formula; space group; functional; remark; result; lab value
ZnTe (zinc telluride); -; HSE06; -; theoretical least direct gap 2.24 eV; band gap = 2.25 eV (cubic, 300 K)
Sr6YAl(BO3)6; R-3; HSE06; -; theoretical least direct gap 6.85 eV; -
trigonal magnesium arsenide; -; HSE06; -; "theoretical least direct gap 1.70 eV; theoretical band gap with spin-orbit coupling 1.49 eV; density 3.49 g/cm³; energy above competing phases 24 meV/atom"; "Mg3As2 (cubic, Ia-3): band gap = 2.6 eV; Mg3As2 (phase not stated): density = 3.148 g/cm³ (298 K)"
NaTlO2; R-3m; HSE06; -; "theoretical least direct gap 1.96 eV; theoretical band gap with spin-orbit coupling 1.83 eV; density 8.04 g/cm³; energy above competing phases -129 meV/atom"; -
Pt2Hf3O10; C2/m; r²SCAN0; -; "theoretical least direct gap 4.25 eV; density 9.96 g/cm³; energy above competing phases 61 meV/atom"; -
Sr2SeF2; P-3m1; HSE06; -; "theoretical least direct gap 3.87 eV; theoretical band gap with spin-orbit coupling 3.72 eV; density 4.40 g/cm³; energy above competing phases 50 meV/atom"; -
CaLuAl3O7; P-1; HSE06; -; "theoretical least direct gap 5.81 eV; density 3.95 g/cm³; energy above competing phases 61 meV/atom"; -
CsTlHg2F8; P2/m; HSE06; -; "theoretical least direct gap 4.24 eV; theoretical band gap with spin-orbit coupling 3.50 eV; theoretical least direct gap with spin-orbit coupling 4.14 eV"; -
BaSrMgF6; P-31c; HSE06; -; "theoretical least direct gap 8.52 eV; theoretical band gap with spin-orbit coupling 8.52 eV"; -
SrPbTe2; P-3m1; HSE06; -; "theoretical least direct gap 1.60 eV; theoretical band gap with spin-orbit coupling 0.72 eV"; -
Na3TbHo2S6; C2/m; HSE06; 4f levels left out; theoretical least direct gap 3.59 eV; -
Mg5MnO6; C2/m; r²SCAN+U; -; theoretical least direct gap 3.44 eV; -